DFT results

At the DFT (r2SCAN) level, Mo2IrCu (P4mm) shows a volume of the conventional unit cell of 57.54 Å³ and a number of atoms in the cell of 4. At the DFT (PBEsol) level, CoNi$_2$AuIn$_2$ (P$\bar{4}$m2, #115) (remark: not the ground state) shows a volume of the conventional unit cell of 91.88 Å³, a number of atoms in the cell of 6 and a volume per atom of 15.31 Å³. At the r2SCAN+rVV10 level, YbNiSb (F-43m) shows a volume of the conventional unit cell (12 atoms) of 248.2 Å³. According to DFT-LDA, Au2Bi2O2SSe (P4mm) has a volume of the conventional unit cell of 139.9 Å³, a number of atoms in the cell of 8 and a volume per atom of 17.49 Å³. At the DFT (r2SCAN) level, SrNb2Ir2 (I4/mmm) shows a volume of the conventional unit cell of 212.9 Å³ and a number of formula units Z of 2. According to PBE+D3(BJ), In2SeS (R3m) has a volume of the conventional unit cell (hexagonal axes, 12 atoms) of 329.2 Å³. At the PET-OMat-S (machine-learned potential) level, Hf$_3$CrN$_4$ (P4/mmm, #123) shows a volume of the conventional unit cell of 89.11 Å³, a number of atoms in the cell of 8 and a volume per atom of 11.14 Å³. According to r2SCAN+rVV10, CsBi$_2$Cl$_7$ (Cmmm, #65) has a volume of the conventional unit cell of 641.8 Å³ and a number of formula units Z of 2. At the CHGNet 0.3.0+D3(BJ) (machine-learned potential) level, GeSi$_2$N$_4$ (P2$_1$/m, #11) shows a volume of the conventional unit cell (Z = 2) of 155.2 Å³ and a volume per atom of 11.08 Å³. According to DFT (PBE), SmNi3Ga2 (#189) has a volume of the conventional unit cell (Z = 3) of 277.9 Å³. At the PET-MAD-S 1.6 (machine-learned potential) level, Sr$_3$Hf$_3$Sb$_2$P$_4$ (P$\bar{1}$, #2) shows a volume of the conventional unit cell (12 atoms) of 299.5 Å³. According to DFT (PBEsol), Na$_2$InAlS$_4$ (I$\bar{4}$, #82) has a volume of the conventional unit cell of 385.4 Å³ and a number of formula units Z of 2. At the DFT (r2SCAN) level, B$_4$NP$_2$As (P3m1, #156) shows a volume of the conventional unit cell (8 atoms) of 86.18 Å³ and a volume per atom of 10.77 Å³. At the DFT (r2SCAN) level, α-vanadia shows a volume of the conventional unit cell of 175.8 Å³, a number of atoms in the cell of 14 and a volume per atom of 12.56 Å³. At the DFT (r2SCAN) level, CdBe$_3$S$_2$Te$_2$ (Pm, #6) shows a volume of the conventional unit cell (Z = 1) of 168.7 Å³. At the DFT (r2SCAN) level, BaSbO$_3$ (C2/m, #12) shows a volume of the conventional unit cell of 304.2 Å³ and a number of formula units Z of 4.